Simulation summary

Ge0.867Zn0.133Te (R3m, No. 160), random alloy / r²SCAN+rVV10 / volume 27.3 Å³/atom
TaTi2Ru3 (P4/mmm) / DFT-PBEsol / minimum optical phonon frequency ω_min at the Γ point (imaginary modes negative) 94.85 1/cm
natrite (sodium carbonate), electrons / HSE06 with spin–orbit coupling / Seebeck coefficient (1e+18 cm⁻³ doping, 900 K) -574 uV/K / Seebeck coefficient (1e+19 cm⁻³ doping, 900 K) -376 uV/K / Seebeck coefficient (1e+20 cm⁻³ doping, 900 K) -188 uV/K
Ba2Cu2CoO2S2 (I4/mmm, No. 139) / DFT-r2SCAN / mean force-constant self-term for Ba 102 N/m / mean force-constant self-term for Cu 35 N/m / mean force-constant self-term for Co 159 N/m / mean force-constant self-term for O 114 N/m / mean force-constant self-term for S 96 N/m